We ran GGA-PBEsol on LiUO3 (R-3c) and found that its cell volume (hexagonal axes) is 380.8 Å³ and its number of atoms in the cell is 30. When HfSn3Te4 (I4mm) is calculated with rVV10, the cell volume is 519.0 Å³ and the number of atoms in the cell is 16. When NiCuAl (P3m1) is calculated with LDA, the cell volume (Z = 1) is 34.80 Å³. When B₃Zr₇ (R3̄m, no. 166) is calculated with r²SCAN, the cell volume (hexagonal axes) is 576.0 Å³ and the number of atoms in the cell is 30.